SnGe5 (P2_1/m, No. 11), (010) facet, film thickness: 8.2 Å, termination: H by vdW-DF-cx → surface electron affinity 3.66 eV